Calculated properties

[PBEsol] ordered Sr₂MgSb₀.₅As₁.₅ (Cm): cell volume = 586.9 Å³, number of atoms in the cell = 20
[r2SCAN] ZnCaN (P4₂/mmc): cell volume = 97.79 Å³, number of atoms in the cell = 6, volume per atom = 16.30 Å³
[PBE] Tl₃AsSeS₂ (Cm): cell volume (14 atoms) = 421.3 Å³
[PBE] CrSO₃ (Pnma): cell volume (20 atoms) = 263.6 Å³
[r2SCAN] AlGaCaSe₃Te (P1): cell volume (Z = 1) = 205.6 Å³
[r2SCAN] GaPd₂Y (P6₃/mmc): cell volume (8 atoms) = 148.9 Å³, volume per atom = 18.61 Å³
[r2SCAN] Ti₂BiLiO₆ (P4mm): cell volume (10 atoms) = 126.9 Å³
[EAM (force field)] Ta3TiCo12 (Immm): cell volume (Z = 2) = 397.6 Å³
[r2SCAN+U] CrBaTeO₆ (C2): cell volume (18 atoms) = 266.0 Å³
[r2SCAN] Ca₃AsCl₃ (Pm3̄m): cell volume = 189.5 Å³, number of atoms in the cell = 7, volume per atom = 27.07 Å³
[PBEsol] Si: cell volume (8 atoms) = 160.6 Å³
[PET-OMat-S (machine-learned potential)] K2Ag2ThS4 (C2/m): cell volume (18 atoms) = 462.9 Å³, volume per atom = 25.72 Å³
[PET-OMat-S (machine-learned potential)] MnSbS2Br (C2/m): cell volume (20 atoms) = 474.2 Å³
[revPBE0] Pb5S4Se (R3m): cell volume (hexagonal axes) = 942.4 Å³, number of formula units Z = 3
[r2SCAN] Y₃Sb₂Te (I4/mmm): cell volume (12 atoms) = 356.4 Å³
[PET-OMAD-S (machine-learned potential)] Hg3Mg2Te5 (R-3m): cell volume (hexagonal axes) = 803.7 Å³, number of formula units Z = 3
[SevenNet-0 (machine-learned potential)] AlGaSc₂O₆ (Cm): cell volume = 228.4 Å³, number of formula units Z = 2
[r2SCAN] Nb₂SrO₆ (P3̄1m): cell volume (9 atoms) = 129.8 Å³, volume per atom = 14.42 Å³
[PET-OMAD-S+D3(BJ) (machine-learned potential)] SnS2 (Fd-3m): cell volume = 1042 Å³, number of formula units Z = 16
[SCAN+rVV10] TaRh (P4/nmm): cell volume = 62.87 Å³, number of atoms in the cell = 4, volume per atom = 15.72 Å³
[PBEsol] ZnSrP (C2/m): cell volume = 274.3 Å³, number of formula units Z = 4, volume per atom = 22.86 Å³
[CHGNet 0.3.0 (machine-learned potential)] rock-salt HgS: cell volume = 173.9 Å³, number of formula units Z = 4
[PBE] Cs2TiI6 (Fm-3m): cell volume (Z = 4) = 1656 Å³
[r2SCAN+SOC] KNa2SbSeS3 (Cm): cell volume (Z = 2) = 430.4 Å³
[r2SCAN] Mg₂Na₃SbO₆ (C2/m): cell volume = 263.3 Å³, number of formula units Z = 2
[r2SCAN+D3] SiH4 (P213): cell volume = 279.2 Å³, number of formula units Z = 4, volume per atom = 13.96 Å³
[r2SCAN+rVV10] MgK₂Te₂ (P4̄m2): cell volume = 174.4 Å³, number of formula units Z = 1, volume per atom = 34.89 Å³
[HSE06+D3(BJ)] AlGeS3 (P-31m): cell volume (10 atoms) = 191.8 Å³
[r2SCAN] Zn₂IrNb (Pmmn): cell volume (8 atoms) = 121.8 Å³
[r2SCAN] NiMg₂H₄ (Imm2): cell volume = 129.8 Å³, number of formula units Z = 2
[MACE-MPA-0 (machine-learned potential)] MnRh5 (Cmmm): cell volume (12 atoms) = 168.7 Å³, volume per atom = 14.06 Å³
[SevenNet-l3i5 (machine-learned potential)] rhombohedral TiBaO₃: cell volume (hexagonal axes, Z = 3) = 203.3 Å³, volume per atom = 13.55 Å³